First-principles data

| formula | symmetry | method | mean distance from H to its 3 nearest neighbours [Å] |
|---|---|---|---|
| F5H3Mg4 | Imm2, orthorhombic | DFT-PBEsol | 1.955 |